Simulation summary

1. ordered Zr0.75Ti0.25O2 in C222, No. 21: GGA-PBEsol unit cell volume 323.8 Å³, number of atoms in the cell 24, volume per atom 13.49 Å³
2. La2MgScNi4Ga4 in C2/m: GGA-PBEsol unit cell volume 425.1 Å³, number of atoms in the cell 24
3. Pr3Ru2Ge2 in Pbcm: r²SCAN unit cell volume 633.6 Å³, number of atoms in the cell 28
4. Al2SiS2 in R-3m: r2SCAN+D4 unit cell volume (hexagonal axes) 653.1 Å³, number of formula units Z 6, volume per atom 21.77 Å³
5. body-centered cubic Pd: r²SCAN unit cell volume 30.16 Å³, number of atoms in the cell 2, volume per atom 15.08 Å³
6. NiSc3I3 in P21/m, No. 11: r2SCAN+rVV10 unit cell volume (Z = 2) 387.4 Å³, volume per atom 27.67 Å³
7. calcite-type TmBO3: GGA-PBE unit cell volume (hexagonal axes, Z = 6) 348.9 Å³
8. In3PSb2 in P4/mmm, No. 123: MACE-MPA-0 (machine-learned potential) unit cell volume 152.7 Å³, number of atoms in the cell 6
9. HfSnO2 in P321, No. 150: CHGNet 0.3.0 (machine-learned potential) (remark: doubtful: it relaxed to a cell whose proportions differ from the given one's by over 8%) unit cell volume 251.0 Å³, number of atoms in the cell 12
10. Zr10Ni10Cu3Sn4Bi9 in R3: r²SCAN unit cell volume (hexagonal axes) 2283 Å³, number of atoms in the cell 108
11. Ni7InAs2 in I4/mmm, No. 139: r²SCAN unit cell volume (20 atoms) 259.0 Å³
12. MgTi3N4 in Pm-3m, No. 221: r²SCAN unit cell volume (Z = 1) 75.84 Å³, volume per atom 9.480 Å³
13. cubic Laves phase LuFe2: DFT-LDA unit cell volume (24 atoms) 328.1 Å³
14. Y3Ru2Zn in P4/mmm: GAM unit cell volume 128.3 Å³, number of atoms in the cell 6
15. Cs3Cu2I5 in Pnma, No. 62: B3LYP unit cell volume (Z = 4) 1976 Å³, volume per atom 49.39 Å³
16. Ba5SrLa2In8 in I4/mmm, No. 139: HSE12 unit cell volume (32 atoms) 1155 Å³, volume per atom 36.09 Å³